DFT results

According to DFT-PBEsol, AlAg3 in P-6m2 has a unit cell volume (Z = 1) of 65.33 Å³.

At the PET-OMAD-S (machine-learned potential) level, 2H-Ag shows a unit cell volume (2 atoms) of 33.28 Å³.

At the DFT-PBEsol level, ZnCaF4 in Cmmm shows a unit cell volume (12 atoms) of 162.7 Å³ and a volume per atom of 13.56 Å³.

According to MS0, Zr2N2O in I4/mmm has a unit cell volume of 177.3 Å³ and a number of atoms in the cell of 10.